Simulation summary

1. cubic Cr₂AlSe₄ (space group Fd3̄m): DFT (r2SCAN) wavelength of the dip in R(λ) 480 nm, reflectivity at the bottom of the spectral dip 21 %
2. orthorhombic Nb₃TaZr (space group Cmcm): DFT (r2SCAN) wavelength of the dip in R(λ) 540 nm, reflectivity at the bottom of the spectral dip 46 %
3. TaNb2 (space group I4/mmm): DFT (r2SCAN) wavelength of the dip in R(λ) 580 nm, reflectivity at the bottom of the spectral dip 47 %
4. tetragonal ZnPtIrLa₂ (space group P4/nmm): DFT (r2SCAN) wavelength of the dip in R(λ) 420 nm, reflectivity at the bottom of the spectral dip 49 %